Computed values

When orthorhombic PrNi₄Ru [Cmmm] is calculated with r²SCAN (remark: 4f moments left out), the total spin moment per formula unit is 3.17 μB.

When CdI2-type cobalt(II) iodide is calculated with revPBE+D3 (remark: D3 may have made this false; in its own antiferromagnetic order), the total spin moment per formula unit is 0.00 μB.

When tetragonal Ba₂UCuO₆ [I4/m] is calculated with r²SCAN (remark: other calculations of this phase find no net moment), the total spin moment per formula unit is 1.0 μB.

When tetragonal ThTiO₄ [I4₁/a] is calculated with HSE, the total spin moment per formula unit is 0.00 μB.

We ran r2SCAN+U on orthorhombic CsMgCrF₆ [Imma] (remark: the magnetic order is undecided) and found that its total spin moment per formula unit is 3.00 μB.

When trigonal Ni₁₃Pt₁₁ [P-3m1] is calculated with r²SCAN, the total spin moment per formula unit is 14.10 μB.

When hexagonal TiNbAlB₆ [P-6m2] is calculated with r²SCAN, the total spin moment per formula unit is 0.00 μB.

We ran r2SCAN+rVV10 on monoclinic Ba₈(BrO₃)Br₁₅ [Pm] and found that its total spin moment per formula unit is 0.00 μB.